Simulation summary

1. MnPtSb in F-43m: DFT (r2SCAN) formation energy -0.6 eV per atom
2. tetragonal Ge2IrO6 in P-421m, #113: DFT (r2SCAN) volume 10 Å³ per atom
3. Ti2Co3Al in P4/mmm: BLYP density of states within about 0.2 eV of the Fermi level 0.872 states/eV per atom, spin polarisation near the Fermi level 19.00 %, largest spin moment on one atom 0.733 μB
4. monoclinic Fe6Al8Si3Te8 in P2/c, #13: DFT (r2SCAN) magnetic moment 0.0 μB per atom